1. GaB2P3 in I-4m2, no. 119: PET-MAD-S 1.6 (machine-learned potential) elastic stiffness constant C44 127.6 GPa, ν_VRH 0.192, calculated Vickers hardness (empirical relation) 15.80 GPa, longitudinal sound velocity v_l (polycrystalline) 8.740 km/s, polycrystalline transverse sound velocity 5.396 km/s, Debye temperature Θ_D from the average sound velocity 732.0 K
2. Heusler MgNi2In: PBEsol elastic stiffness constant C44 88.06 GPa, ν_VRH 0.341
3. KLaTe2 in R-3m, no. 166: PET-OMAD-S (machine-learned potential) elastic stiffness constant C44 15.27 GPa, ν_VRH 0.314, longitudinal sound velocity v_l (polycrystalline) 2.874 km/s, polycrystalline transverse sound velocity 1.498 km/s, Debye temperature Θ_D from the average sound velocity 148.8 K
4. TaMoN in R3m, no. 160: PET-OMat-S (machine-learned potential) elastic stiffness constant C44 66.61 GPa, ν_VRH 0.371, longitudinal sound velocity v_l (polycrystalline) 5.278 km/s, polycrystalline transverse sound velocity 2.393 km/s, Debye temperature Θ_D from the average sound velocity 343.3 K
5. ordered Sc0.5Ga0.5YN2 in R-3m, no. 166: PET-OMAD-S+D3(BJ) (machine-learned potential) elastic stiffness constant C44 83.29 GPa, ν_VRH 0.302, longitudinal sound velocity v_l (polycrystalline) 7.069 km/s, polycrystalline transverse sound velocity 3.764 km/s, Debye temperature Θ_D from the average sound velocity 547.7 K
6. AlWRuC in P-6m2, no. 187: PET-MAD-S 1.6 (machine-learned potential) elastic stiffness constant C44 69.74 GPa, ν_VRH 0.313, longitudinal sound velocity v_l (polycrystalline) 5.887 km/s, polycrystalline transverse sound velocity 3.072 km/s, Debye temperature Θ_D from the average sound velocity 444.5 K
7. TaWNbRu in F-43m, no. 216: PBEsol elastic stiffness constant C44 103.5 GPa, Drude ħω_p (rms average over x, y and z) 3.717 eV, mean ρ_0 × λ over crystal directions 16.78 10⁻¹⁶ Ω m², ν_VRH 0.302, longitudinal sound velocity v_l (polycrystalline) 5.379 km/s, polycrystalline transverse sound velocity 2.866 km/s
8. scheelite-type PbWO4 in I41/a: PET-OMAD-S (machine-learned potential) elastic stiffness constant C44 21.61 GPa, ν_VRH 0.352, longitudinal sound velocity v_l (polycrystalline) 3.449 km/s, polycrystalline transverse sound velocity 1.648 km/s, Debye temperature Θ_D from the average sound velocity 224.6 K
9. rock salt SrO: PBEsol elastic stiffness constant C44 53.95 GPa, ν_VRH 0.238, longitudinal sound velocity v_l (polycrystalline) 5.834 km/s, polycrystalline transverse sound velocity 3.420 km/s, Debye temperature Θ_D from the average sound velocity 439.7 K [experiment: C44 58 GPa, Poisson's ratio 0.21 (cubic, polycrystal, 293 K), longitudinal speed of sound 5.761 km/s (240 K, Hill average of single-crystal elastic constants), transverse speed of sound 3.435 km/s (rock salt, single crystal, 298 K, Hill average from single-crystal constants, ultrasonic pulse), Debye temperature 438.1 K (rock salt, 298 K, from elastic constants, Hill average of single-crystal elastic constants, ultrasonic pulse)]
10. NiAgIn2 in Fm-3m, no. 225: PET-OMat-S (machine-learned potential) elastic stiffness constant C44 20.59 GPa, ν_VRH 0.409, longitudinal sound velocity v_l (polycrystalline) 3.333 km/s, polycrystalline transverse sound velocity 1.308 km/s, Debye temperature Θ_D from the average sound velocity 168.1 K
11. V in Im-3m, no. 229: PBEsol elastic stiffness constant C44 20.53 GPa, ν_VRH 0.416, longitudinal sound velocity v_l (polycrystalline) 6.123 km/s, polycrystalline transverse sound velocity 2.320 km/s, Debye temperature Θ_D from the average sound velocity 333.6 K [experiment: C44 42.6 GPa (cubic, single crystal, 293 K), Poisson's ratio 0.36 (commercial-purity metal), longitudinal speed of sound 6000 m/s (bcc), transverse speed of sound 2780 m/s (bcc), Debye temperature 380 K (low-temperature value)]
12. SrAu2Si2 in I4/mmm, no. 139: PET-OMAD-S (machine-learned potential) elastic stiffness constant C44 53.63 GPa, ν_VRH 0.298, longitudinal sound velocity v_l (polycrystalline) 4.044 km/s, polycrystalline transverse sound velocity 2.168 km/s, Debye temperature Θ_D from the average sound velocity 268.4 K
13. rock salt CaS: PBEsol elastic stiffness constant C44 33.66 GPa, ν_VRH 0.223, longitudinal sound velocity v_l (polycrystalline) 6.632 km/s, polycrystalline transverse sound velocity 3.960 km/s, Debye temperature Θ_D from the average sound velocity 462.8 K
14. Hg in P6/mmm: PBEsol elastic stiffness constant C44 -0.97 GPa
15. rock salt LaSe: LDA elastic stiffness constant C44 13.01 GPa, ν_VRH 0.328, longitudinal sound velocity v_l (polycrystalline) 4.348 km/s, polycrystalline transverse sound velocity 2.201 km/s, Debye temperature Θ_D from the average sound velocity 245.1 K [experiment: Debye temperature 231 K (NaCl type, calorimetric, from specific heat at helium temperatures)]
16. Mo3Ag in Pm-3m, no. 221: PBE elastic stiffness constant C44 149.8 GPa, ν_VRH 0.325, longitudinal sound velocity v_l (polycrystalline) 5.743 km/s, polycrystalline transverse sound velocity 2.927 km/s, Debye temperature Θ_D from the average sound velocity 388.4 K
17. HfSnTe4 in I-4, no. 82: PBEsol elastic stiffness constant C44 9.35 GPa, ν_VRH 0.309, longitudinal sound velocity v_l (polycrystalline) 1.948 km/s, polycrystalline transverse sound velocity 1.024 km/s, Debye temperature Θ_D from the average sound velocity 103.2 K
18. TaIr2Al in P4/mmm, no. 123: MACE-MPA-0 (machine-learned potential) elastic stiffness constant C44 125.9 GPa, ν_VRH 0.301, longitudinal sound velocity v_l (polycrystalline) 5.154 km/s, polycrystalline transverse sound velocity 2.747 km/s, Debye temperature Θ_D from the average sound velocity 371.4 K
19. InGaAlN3 in P3m1, no. 156: PET-MAD-S 1.6+D3(BJ) (machine-learned potential) elastic stiffness constant C44 70.34 GPa, ν_VRH 0.290, calculated Vickers hardness (empirical relation) 13.25 GPa, longitudinal sound velocity v_l (polycrystalline) 7.204 km/s, polycrystalline transverse sound velocity 3.918 km/s, Debye temperature Θ_D from the average sound velocity 564.0 K
20. TaP in I4_1md, no. 109, at 2 GPa: PET-OMAD-S (machine-learned potential) elastic stiffness constant C44 108.4 GPa, ν_VRH 0.276, longitudinal sound velocity v_l (polycrystalline) 5.583 km/s, polycrystalline transverse sound velocity 3.107 km/s, Debye temperature Θ_D from the average sound velocity 414.9 K
21. Ga2AlAs2Sb in P3m1, no. 156: PET-MAD-S 1.6 (machine-learned potential) elastic stiffness constant C44 33.45 GPa, ν_VRH 0.247, calculated Vickers hardness (empirical relation) 5.555 GPa, longitudinal sound velocity v_l (polycrystalline) 4.737 km/s, polycrystalline transverse sound velocity 2.744 km/s, Debye temperature Θ_D from the average sound velocity 310.9 K
22. Pb2SnSe2Te in I4/mmm: PET-MAD-S 1.6 (machine-learned potential) elastic stiffness constant C44 1.95 GPa, ν_VRH 0.361, longitudinal sound velocity v_l (polycrystalline) 2.880 km/s, polycrystalline transverse sound velocity 1.343 km/s, Debye temperature Θ_D from the average sound velocity 143.9 K
23. ordered Hf0.5Ti0.5S0.5Se1.5 in P3m1, no. 156: PBE+D3(BJ) elastic stiffness constant C44 16.87 GPa, ν_VRH 0.205
24. Hf2TiC3 in P-3m1, no. 164: PET-OMAD-S (machine-learned potential) elastic stiffness constant C44 184.7 GPa, ν_VRH 0.206, longitudinal sound velocity v_l (polycrystalline) 6.532 km/s, polycrystalline transverse sound velocity 3.973 km/s, Debye temperature Θ_D from the average sound velocity 579.3 K